| compound | symmetry | theory | cell volume V (Z = 2) [Å³] |
|---|---|---|---|
| orthorhombic In₃B₂PAs₄ | Imm2 | DFT-PBEsol | 421.4 |
| monoclinic ZnGaSnBi₃ | C2 | AM05 | 414.8 |